crystal	symmetry	case	functional	softest optical mode frequency at q = 0 in GGA-PBEsol (negative if unstable) [1/cm]	highest zone-centre vibrational frequency in PBEsol neglecting LO–TO splitting [1/cm]	PBEsol frequency of the softest cell-doubling mode (negative values denote imaginary modes) [1/cm]	GGA-PBEsol frequency of the leading phonon instability (negative, 0 if absent) [1/cm]	maximum lattice vibrational frequency at the PBEsol level [1/cm]	centroid of the PBEsol phonon density of states [1/cm]
ThNCl	#129	element: Th	PBEsol, harmonic	96	566	30	0	667	254
LiAcH$_3$	#221	-	PBEsol, harmonic	313	996	57	0	1093	519
NdSbTe	#129	-	PBEsol, harmonic	47	142	30	0	147	105
Li$_7$Pd	#187	-	PBEsol, harmonic	84	415	38	0	423	236
HfAu3	Pmmn	element: Au	PBEsol, harmonic	57	159	38	0	161	100
Li$_8$Sb$_2$Se	#139	-	PBEsol, harmonic	77	416	44	0	427	239